* GaSc6Te5 in #12: r2SCAN+rVV10 resistivity–mean free path product along the worst axis 22.5 ×10⁻¹⁶ Ω m²
* AlFe3Sc2 in #194: DFT (r2SCAN) resistivity–mean free path product along the worst axis 38.4 ×10⁻¹⁶ Ω m²
* Sn6PTe3Se2 in #12: r2SCAN+rVV10 resistivity–mean free path product along the worst axis 29.1 ×10⁻¹⁶ Ω m²
* Hf3Cu2Zn4 in C2/m: DFT (r2SCAN) resistivity–mean free path product along the worst axis 14.6 ×10⁻¹⁶ Ω m²
* AgPd5P2 in #71: DFT (r2SCAN) resistivity–mean free path product along the worst axis 18.9 ×10⁻¹⁶ Ω m²
* Pd6Hf5Mg in #71: DFT (r2SCAN) resistivity–mean free path product along the worst axis 23.6 ×10⁻¹⁶ Ω m²
* Mg2Al3B10 in P6/mmm: DFT (r2SCAN) resistivity–mean free path product along the worst axis 26.0 ×10⁻¹⁶ Ω m²
* AlZn in #129: DFT (r2SCAN) resistivity–mean free path product along the worst axis 9.39 ×10⁻¹⁶ Ω m²